DFT results

We ran HISS on Sn2Y [Fddd] and found that its volume of the unit cell (Z = 8) is 678.9 Å³. We ran DFT (r2SCAN) on ZrBi2 [Pnnm] and found that its volume of the unit cell (24 atoms) is 654.7 Å³. We ran DFT-PBEsol on Pt5PdGe2Si [Amm2] and found that its volume of the unit cell is 266.8 Å³ and its number of atoms in the cell is 18. When BiGe3Te6 [P-1] is calculated with r²SCAN+rVV10, the volume of the unit cell is 655.4 Å³, the number of formula units Z is 2 and the volume per atom is 32.77 Å³. We ran r²SCAN+U on Fe5Er3O12 garnet and found that its conventional cell volume is 1867 Å³ and its number of atoms in the cell is 160. When Co6HfGe6 [P6/mmm] is calculated with DFT-PBEsol, the unit cell volume (Z = 1) is 165.1 Å³ and the volume per atom is 12.70 Å³. We ran optB88-vdW on AlGaAsSb [R3m] and found that its unit cell volume (hexagonal axes) is 330.1 Å³ and its number of formula units Z is 3. When Sn3Si2C3 [Fmm2] is calculated with BEEF-vdW, the volume of the conventional unit cell (32 atoms) is 588.7 Å³. We ran DFT (r2SCAN) on ordered LiTa0.5Nb0.5O3 [Imm2] and found that its unit cell volume is 248.0 Å³, its number of atoms in the cell is 20 and its volume per atom is 12.40 Å³. When CaSO4 [Pmn21] is calculated with DFT (r2SCAN), the volume of the conventional unit cell (Z = 2) is 153.5 Å³ and the volume per atom is 12.79 Å³. We ran PET-OMAD-S (machine-learned potential) on ordered InP0.5Sb0.5 [P3m1] and found that its unit cell volume is 119.1 Å³ and its number of atoms in the cell is 4. We ran DFT (r2SCAN) on NiCaNaH6 [F-43m] and found that its unit-cell volume is 334.1 Å³, its number of formula units Z is 4 and its volume per atom is 9.280 Å³. We ran PET-OMat-S (machine-learned potential) on Co6ZrSnGe5 [P-6m2] and found that its unit cell volume is 179.0 Å³ and its number of atoms in the cell is 13. We ran r²SCAN+rVV10 on CaAl2Se2S2 [Cccm] and found that its cell volume is 651.8 Å³ and its number of formula units Z is 4. We ran PET-OMAD-S (machine-learned potential) on cubic germanium monotelluride [Fm-3m] and found that its conventional cell volume is 205.2 Å³ and its number of formula units Z is 4. We ran r²SCAN+rVV10 on dinickel germanide (Ni2Ge) [P-62m] and found that its conventional cell volume (Z = 3) is 104.1 Å³ and its volume per atom is 11.56 Å³. We ran PET-OMat-S (machine-learned potential) on HfTiZn4Al2 [P-6m2] and found that its unit cell volume is 131.8 Å³, its number of formula units Z is 1 and its volume per atom is 16.47 Å³. We ran PET-MAD-S 1.6 (machine-learned potential) on GaAlP2 [Pmn21] and found that its volume of the conventional unit cell is 163.5 Å³, its number of formula units Z is 2 and its volume per atom is 20.44 Å³. We ran DFT (r2SCAN) on Gd3RuO7 [Cmc21] and found that its unit cell volume (Z = 4) is 579.9 Å³ and its volume per atom is 13.18 Å³. We ran SevenNet-0 (machine-learned potential) on HfV2InC [P4/mmm] and found that its conventional cell volume (Z = 1) is 74.64 Å³ and its volume per atom is 14.93 Å³. We ran DFT (r2SCAN) on ZrHf3Sb2As2 [P3m1] and found that its volume of the unit cell is 174.4 Å³ and its number of formula units Z is 1. We ran DFT (LDA) on Fe2BaSe3 [Cmcm] and found that its unit cell volume is 494.1 Å³ and its number of atoms in the cell is 24. We ran DFT (r2SCAN) on GaPd8Si2 [C2/m] and found that its cell volume is 321.4 Å³ and its number of atoms in the cell is 22. We ran hybrid DFT (HSE06) on SnZrO3 [P2_1/c] and found that its unit cell volume (Z = 8) is 570.8 Å³. We ran rVV10 on Cd4ScZr3 [I4mm] and found that its volume of the conventional unit cell (16 atoms) is 361.0 Å³. We ran DFT-PBEsol on Ge3As4 [P31c] and found that its volume of the unit cell (Z = 4) is 680.9 Å³. When NbRuCoNi [Pmmm] is calculated with DFT-PBE, the unit-cell volume (Z = 1) is 52.47 Å³. We ran r²SCAN-L on Au2RbPSe4 [I222] and found that its unit cell volume (Z = 2) is 474.9 Å³. We ran DFT-PBE on NpMgGe [P4/nmm] and found that its unit cell volume is 133.2 Å³ and its number of formula units Z is 2. When scandium oxysulfide (Sc2O2S) [P-3m1] is calculated with DFT-PBEsol, the unit cell volume is 65.97 Å³ and the number of atoms in the cell is 5. We ran PBE+D3(BJ) on Sn2Pb3GeP6 [P31m] and found that its unit cell volume is 347.7 Å³ and its number of formula units Z is 1. We ran DFT (r2SCAN) on SnNi2Co [P4/mmm] and found that its unit cell volume (4 atoms) is 50.54 Å³.